With r2SCAN+rVV10 with HSE06 band edges, we obtain for Fm-3m PbS(100) on P63/mmc InGaO3(11-20) a valence-band offset (PbS minus InGaO3) of 2.61 eV. With r2SCAN+rVV10 with HSE06 band edges, we obtain for BN(110) (F-43m) grown on BaMoO4(112) (I41/a) a valence-band offset (BN minus BaMoO4) of 1.58 eV and a conduction-band offset (BN minus BaMoO4) of 1.85 eV. With r2SCAN+rVV10 with HSE06 band edges, we obtain for P42/m La2Pd2O5(110) on P63/mmc WS2(0001) a valence-band offset (La2Pd2O5 minus WS2) of -0.26 eV and a conduction-band offset (La2Pd2O5 minus WS2) of 1.09 eV. Calculations on BeTe(110) (F-43m) grown on ZnSiAs2(110) (I-42d) with r2SCAN+rVV10 with HSE06 band edges (remark: not checked against measurements) yield a valence-band offset (BeTe minus ZnSiAs2) of -0.15 eV and a conduction-band offset (BeTe minus ZnSiAs2) of 0.54 eV. With r2SCAN+rVV10 with HSE06 band edges, we obtain for P42/nmc HfO2(001) on P-43m Cu3TaSe4(100) a valence-band offset (HfO2 minus Cu3TaSe4) of -4.23 eV. With r2SCAN+rVV10 with HSE06 band edges, we obtain for Cs2SnCl6(110) (Fm-3m) grown on CuInSe2(110) (I-42d) a valence-band offset (Cs2SnCl6 minus CuInSe2) of -3.04 eV and a conduction-band offset (Cs2SnCl6 minus CuInSe2) of 0.134 eV. Calculations on SrZn2P2(0001) (P-3m1) grown on AlAs(111)A (F-43m) with r2SCAN+rVV10 with HSE06 band edges yield a valence-band offset (SrZn2P2 minus AlAs) of 0.16 eV and a conduction-band offset (SrZn2P2 minus AlAs) of -0.37 eV. With r2SCAN+rVV10 with HSE06 band edges, we obtain for SiGe(110) (F-43m) grown on HoNiSb(110) (F-43m) (remark: 4f levels left out) a valence-band offset (SiGe minus HoNiSb) of 0.09 eV and a conduction-band offset (SiGe minus HoNiSb) of 0.69 eV. With r2SCAN+rVV10 with HSE06 band edges, we obtain for Ca3WO6(010) (P21/c) grown on SrTiO3(110) (Pm-3m) a valence-band offset (Ca3WO6 minus SrTiO3) of -0.565 eV and a conduction-band offset (Ca3WO6 minus SrTiO3) of 0.719 eV. With r2SCAN+rVV10 with HSE06 band edges, we obtain for AlGaAs2(112) (P-4m2) [zincblende (110)] grown on GdTaO4(001) (P2/c) (remark: 4f levels left out) a valence-band offset (AlGaAs2 minus GdTaO4) of 3.86 eV and a conduction-band offset (AlGaAs2 minus GdTaO4) of 0.00 eV. Calculations on Bi2Te3(0001) (R-3m) grown on Ag5SbS4(110) (Cmc21), fit 2 with r2SCAN+rVV10 with HSE06 band edges yield a valence-band offset (Bi2Te3 minus Ag5SbS4) of 0.679 eV and a conduction-band offset (Bi2Te3 minus Ag5SbS4) of -0.540 eV. With r2SCAN+rVV10 with HSE06 band edges, we obtain for MgCl2(0001) (P-3m1) grown on TiO2(101) (I41/amd) a valence-band offset (MgCl2 minus TiO2) of -0.479 eV and a conduction-band offset (MgCl2 minus TiO2) of 2.93 eV. With r2SCAN+rVV10 with HSE06 band edges, we obtain for RbLuO2(10-11) (R-3m) grown on SeO2(100) (P42/mbc) a valence-band offset (RbLuO2 minus SeO2) of 1.27 eV and a conduction-band offset (RbLuO2 minus SeO2) of 1.42 eV. Calculations on P3121 GaPO4(0001) on P63/mmc MoSe2(0001) with r2SCAN+rVV10 with HSE06 band edges yield a valence-band offset (GaPO4 minus MoSe2) of -2.89 eV and a conduction-band offset (GaPO4 minus MoSe2) of 2.42 eV. With r2SCAN+rVV10 with HSE06 band edges, we obtain for MgTe2(110) (Pa-3) grown on GaAs(110) (F-43m) a valence-band offset (MgTe2 minus GaAs) of -0.32 eV and a conduction-band offset (MgTe2 minus GaAs) of 0.11 eV. With r2SCAN+rVV10 with HSE06 band edges, we obtain for PbSe(100) (Fm-3m) grown on NiO(100) (Fm-3m) a valence-band offset (PbSe minus NiO) of 1.16 eV.